Computed values

orthorhombic AlLa$_{2}$Zn (Pmm2) by r2SCAN -> energy above the hull (EAH) 37 meV/atom, E$_{coh}$ 3.59 eV per atom, DOS(E$_{F}$) 0.76 per eV per atom, bare Sommerfeld coefficient 7.16 mJ/(mol K²), ρ 5.88 g/cm^3
tetragonal CoSiZr$_{4}$ (P4/mcc) by r2SCAN -> energy above the hull (EAH) 79 meV/atom, E$_{coh}$ 5.80 eV per atom, DOS(E$_{F}$) 0.89 per eV per atom, bare Sommerfeld coefficient 12.60 mJ/(mol K²), ρ 6.59 g/cm^3
ScIr2Ga2 (P4/mbm) by r2SCAN -> energy above the hull (EAH) 106 meV/atom, E$_{coh}$ 5.47 eV per atom, DOS(E$_{F}$) 0.40 per eV per atom, bare Sommerfeld coefficient 4.70 mJ/(mol K²), ρ 12.27 g/cm^3, ΔE$_{f}$ with SOC -0.660 eV per atom
orthorhombic Al$_{8}$Ga$_{2}$Pd$_{3}$ (Cmmm) by r2SCAN -> energy above the hull (EAH) 88 meV/atom, E$_{coh}$ 3.99 eV per atom, DOS(E$_{F}$) 0.20 per eV per atom, bare Sommerfeld coefficient 6.2 mJ/(mol K²), ρ 5.14 g/cm^3
tetragonal GaNi$_{5}$P (P4/mmm) by r2SCAN -> energy above the hull (EAH) 0.0 meV/atom, E$_{coh}$ 4.66 eV per atom, DOS(E$_{F}$) 0.14 per eV per atom, bare Sommerfeld coefficient 2.31 mJ/(mol K²), ρ 8.31 g/cm^3
tetragonal In$_{3}$RhZr$_{12}$ (P4/mmm) by r2SCAN -> energy above the hull (EAH) 73 meV/atom, E$_{coh}$ 5.32 eV per atom, DOS(E$_{F}$) 1.03 per eV per atom, bare Sommerfeld coefficient 38.7 mJ/(mol K²), ρ 7.36 g/cm^3
tetragonal Ga$_{2}$IrRu (P4/mmm) by r2SCAN -> energy above the hull (EAH) 27 meV/atom, E$_{coh}$ 5.21 eV per atom, DOS(E$_{F}$) 0.33 per eV per atom, bare Sommerfeld coefficient 3.08 mJ/(mol K²), ρ 13.21 g/cm^3, ΔE$_{f}$ with SOC -0.418 eV per atom
tetragonal B$_{2}$RuTa$_{2}$ (P4/mbm) by r2SCAN -> energy above the hull (EAH) 38 meV/atom, E$_{coh}$ 7.64 eV per atom, DOS(E$_{F}$) 0.35 per eV per atom, bare Sommerfeld coefficient 4.10 mJ/(mol K²), ρ 13.68 g/cm^3, ΔE$_{f}$ with SOC -0.729 eV per atom
orthorhombic IrO$_{4}$Ru (Cmmm) by r2SCAN -> energy above the hull (EAH) 0.0 meV/atom, E$_{coh}$ 5.21 eV per atom, DOS(E$_{F}$) 0.35 per eV per atom, bare Sommerfeld coefficient 4.86 mJ/(mol K²), ρ 9.39 g/cm^3, ΔE$_{f}$ with SOC -1.098 eV per atom
monoclinic Hf$_{2}$Sc$_{2}$Zr$_{5}$ (C2/m) by r2SCAN -> energy above the hull (EAH) 90 meV/atom, E$_{coh}$ 5.40 eV per atom, DOS(E$_{F}$) 1.37 per eV per atom, bare Sommerfeld coefficient 28.98 mJ/(mol K²), ρ 7.14 g/cm^3, ΔE$_{f}$ with SOC 0.064 eV per atom
monoclinic B$_{4}$Ba$_{2}$Pt$_{5}$ (C2/m) by r2SCAN -> energy above the hull (EAH) 45 meV/atom, E$_{coh}$ 5.80 eV per atom, DOS(E$_{F}$) 0.20 per eV per atom, bare Sommerfeld coefficient 5.3 mJ/(mol K²), ρ 12.06 g/cm^3, ΔE$_{f}$ with SOC -0.572 eV per atom
orthorhombic CoLaN$_{4}$Zr$_{2}$ (Cmcm) by r2SCAN -> energy above the hull (EAH) 0.0 meV/atom, E$_{coh}$ 6.40 eV per atom, DOS(E$_{F}$) 0.17 per eV per atom, bare Sommerfeld coefficient 3.20 mJ/(mol K²), ρ 7.07 g/cm^3